DFT results

r2SCAN+rVV10 predicts that MnBiO3 [R3m, rhombohedral] has a volume of the unit cell (hexagonal axes) of 186.1 Å³ and a number of formula units Z of 3.